Calculated properties

r2SCAN+U predicts that monoclinic copper(II) fluoride (remark: in its own antiferromagnetic order) has a total spin moment per formula unit of 0.00 μB.
DFT-PBE predicts that BaNi2P4 in I4/mmm has a total spin moment per formula unit of 0.00 μB.
r2SCAN+rVV10 gives tetragonal In2ZnGeP4 in I-42m a total spin moment per formula unit of 0.00 μB.
hybrid DFT (HSE06) gives orthorhombic PdCrAs in Pnma a total spin moment per formula unit of 3.17 μB.
DFT (r2SCAN) gives rhombohedral BeSiP in R-3m a total spin moment per formula unit of 0.00 μB.
DFT (r2SCAN) predicts that orthorhombic AlLa4Ge3 in Pmm2 has a total spin moment per formula unit of 0.06 μB.
DFT (r2SCAN) predicts that monoclinic NiCu2Li4O5 in C2/m has a total spin moment per formula unit of 0.00 μB.
DFT (r2SCAN) predicts that orthorhombic Al4Ru3Li in Pmmm has a total spin moment per formula unit of 0.00 μB.
DFT (LDA) predicts that Mn6ZnGeC2 in P4/mmm (remark: another spin order may be lower) has a total spin moment per formula unit of 7.24 μB.
PBEsol+U predicts that rhombohedral SmKSe2 in R-3m (remark: other calculations of this phase find no net moment) has a total spin moment per formula unit of 5.07 μB.
DFT (r2SCAN) predicts that rhombohedral IrN3O6 in R-3 has a total spin moment per formula unit of 0.00 μB.
r2SCAN+rVV10 predicts that Co2MnNi6 in C2/m (remark: another spin order may be lower) has a total spin moment per formula unit of 11.43 μB.
r2SCAN+U gives trigonal InCeCaCl6 in P-31c a total spin moment per formula unit of 1.00 μB.
BEEF-vdW predicts that orthorhombic Au2Cu2Ni5 in Immm (remark: another spin order may be lower) has a total spin moment per formula unit of 1.73 μB.
DFT-PBEsol gives hollandite Ir4KO8 in I4/m a total spin moment per formula unit of 0.00 μB.
HSE06+D3 gives orthorhombic ReNbS4 in Pmma a total spin moment per formula unit of 0.00 μB.